Computed values

InPb2NaCl8 (space group P2/m) / r²SCAN+rVV10 / mh* at 16° from [101] 0.50 m0 / mh* at 18° from [10−1] 1.8 m0 / hole effective mass along b 3.0 m0
AgTlTe3 (space group C2/c) / r²SCAN+rVV10 / mh* at 8° from [101] 0.19 m0 / hole effective mass along b 0.60 m0 / mh* at 15° from [10−1] 0.82 m0
MnYO4 (space group I4_1/amd) / r²SCAN+U / hole effective mass mh* in the (001) plane 4.8 m0 / mh* along c 4.9 m0
Ti5CaO11 (space group Pnma) / DFT (r2SCAN) / mh* along c 2.2 m0
NH4V3O8 (space group P2_1/m) / r²SCAN+rVV10 / hole effective mass along b 6.1 m0 / a-axis hole mass mh,a 6.3 m0 / hole effective mass mh* normal to the (001) plane 41 m0
Al2Ca3N4 (space group Pnna) / DFT (r2SCAN) / hole effective mass along b 1.8 m0 / mh* along c 6.6 m0 / a-axis hole mass mh,a 16 m0
HfIn2Br6 (space group R-3) / r²SCAN+rVV10 / hole effective mass mh* in the (001) plane 1.1 m0 / mh* along c 1.4 m0
YAgCsBr5 (space group C2/c) / r²SCAN+rVV10 / mh* (3° from a) 1.0 m0 / hole effective mass at 3° from the normal to the ab plane 2.1 m0 / hole effective mass along b 2.3 m0
ReO2 (space group Pbcn) / DFT (r2SCAN) / hole effective mass along b 0.71 m0 / mh* along c 0.85 m0 / a-axis hole mass mh,a 12 m0
Cr2YNa3S6 (space group C2/m) / DFT (r2SCAN) / a-axis hole mass mh,a 5.7 m0 / hole effective mass along b 6.0 m0
Li2ZrCl6 (space group P-31c) / r²SCAN+rVV10 / hole effective mass mh* in the (001) plane 4.7 m0 / mh* along c 0.76 m0
UTl3Ge2Se6 (space group C2/m) / r²SCAN+rVV10 / mh* at 17° from [10−1] 0.52 m0 / hole effective mass along b 0.90 m0 / mh* at 11° from [101] 1.4 m0
Hg2AsCl2 (space group C2/m) / r²SCAN+rVV10 / mh* along c 0.99 m0 / hole effective mass along b 1.1 m0 / effective mass of holes normal to the (100) plane 4.1 m0
Ba2MgF6 (space group P21/c) / DFT (r2SCAN) / hole effective mass along b 6.5 m0 / hole effective mass at 7° from the c axis 36 m0
SrB2Se4 (space group Cc) / DFT (r2SCAN) / mh* at 9° from [101] 1.2 m0 / hole effective mass along b 1.4 m0 / mh* at 5° from [10−1] 3.6 m0
Sr2GeTe4 (space group P21/m) / r²SCAN+rVV10 / hole effective mass along b 0.19 m0 / mh at 5° to the (100) plane normal 1.1 m0 / hole effective mass at 5° from the c axis 1.3 m0
CuCs2F4 (space group Cmce) / DFT (r2SCAN) / hole effective mass along b 5.5 m0 / mh* along c 5.5 m0
TiMn3Ca3SrO12 (space group Amm2) / r²SCAN+U / a-axis hole mass mh,a 1.4 m0 / mh* along c 2.1 m0 / hole effective mass along b 2.1 m0
C15H9F5N2O2 (space group P-1) / r²SCAN+rVV10 / hole effective mass at 9° from the normal to the ab plane 10 m0
Li2Sb(CO3)(PO4) (space group P21/m) / DFT (r2SCAN) / hole effective mass along b 0.66 m0 / a-axis hole mass mh,a 1.4 m0
RhCuGeS4 (space group Imma) / DFT (r2SCAN) / hole effective mass along b 0.57 m0 / mh* along c 1.0 m0 / a-axis hole mass mh,a 1.7 m0
C2H3CdCl2N3S (space group P2_1/c) / r²SCAN+rVV10 / mh* (4° from a) 3.8 m0 / hole effective mass along b 8.9 m0 / hole effective mass at 4° from the normal to the ab plane 36 m0
Cu2TbNdO2Te2 (space group P4mm) / DFT (r2SCAN) / hole effective mass mh* in the (001) plane 0.40 m0 / mh* along c 2.4 m0
AlCdGd3S7 (space group P6_3) / DFT (r2SCAN) / hole effective mass mh* in the (001) plane 2.0 m0 / mh* along c 2.4 m0
Rb3BrCl2 (space group Immm) / r²SCAN+rVV10 / hole effective mass along b 2.5 m0 / a-axis hole mass mh,a 3.0 m0 / mh* along c 28 m0
IrCoLi4O6 (space group C2) / r²SCAN+U / mh* at 2° from [101] 2.6 m0 / hole effective mass along b 12 m0 / mh* at 2° from [10−1] 37 m0
C12H8CdN2O5 (space group P-1) / r²SCAN+rVV10 / mh at 6° to the (100) plane normal 4.0 m0 / mh* at 6° from [011] 6.8 m0 / mh* at 7° from [01−1] 35 m0
CsN2H5 (space group Pnma) / DFT (r2SCAN) / hole effective mass along b 4.1 m0 / mh* along c 11 m0 / a-axis hole mass mh,a 24 m0
NpK2Rb3O6 (space group C2/m) / DFT (r2SCAN) / mh* at 11° from [101] 3.8 m0 / hole effective mass along b 8.0 m0 / mh* at 11° from [10−1] 8.4 m0
Zn2Rb6O5 (space group C2/m) / DFT (r2SCAN) / mh* at 3° from [101] 3.3 m0 / hole effective mass along b 13 m0 / mh* at 2° from [10−1] 29 m0
Bi2MgTiO6 (space group R3) / DFT (r2SCAN) / hole effective mass mh* in the (001) plane 2.2 m0 / mh* along c 9.7 m0
CrFeCoO4 (space group P4_1) / r²SCAN+U / hole effective mass mh* in the (001) plane 7.3 m0 / mh* along c 9.2 m0